First-principles data

* Sr<sub>2</sub>IrPd<sub>3</sub>Sn<sub>4</sub> (No. 115), (001) surface, terminated by a half-occupied layer of Sr over Pd: r2SCAN workfunction 2.0 eV
* Ti<sub>4</sub>AlSnC<sub>2</sub> (No. 187), (11-20) surface, t<sub>film</sub> = 7.7 Å: r2SCAN workfunction 3.5 eV
* PrNi<sub>4</sub>Ru (No. 65), (221) surface: r2SCAN workfunction 3.8 eV
* Mg<sub>8</sub>Au<sub>3</sub>Sn<sub>2</sub> (No. 65), (110) surface, t<sub>film</sub> = 7.6 Å: TM workfunction 3.7 eV
* YMg<sub>4</sub>Cu (No. 65), (100) surface, terminated by 2 Mg over 2 Mg, Y, 2 Cu and 2 Mg: r2SCAN workfunction 3.4 eV
* Sc<sub>4</sub>ZnC<sub>2</sub>Bi (No. 187), (11-20) surface, t<sub>film</sub> = 8.4 Å: r²SCAN+rVV10 workfunction 2.9 eV
* BaSr<sub>2</sub>Fe<sub>4</sub>Ru<sub>2</sub>Ge<sub>6</sub> (No. 139), (001) surface: r2SCAN workfunction 1.3 eV
* Pd<sub>2</sub>Ag (No. 139), (001) surface, terminated by Ag over Pd: r2SCAN workfunction 4.4 eV